{"compound": "Sc2Rh5CuB2", "space_group": "I4/mmm, no. 139", "method": "DFT (r2SCAN)", "cell volume V (Z = 2) [Å³]": 270.8}
{"compound": "ZrPS", "space_group": "P4/nmm, no. 129", "method": "SG4", "cell volume V (6 atoms) [Å³]": 97.52}
{"compound": "Al2AsSb", "space_group": "P3m1, no. 156", "method": "DFT (PBEsol)", "cell volume V [Å³]": 104.1, "number of atoms in the cell": 4}
{"compound": "scandium trifluoride", "space_group": "P-3m1, no. 164", "method": "DFT (r2SCAN)", "cell volume V (Z = 1) [Å³]": 47.80, "volume per atom [Å³]": 11.95}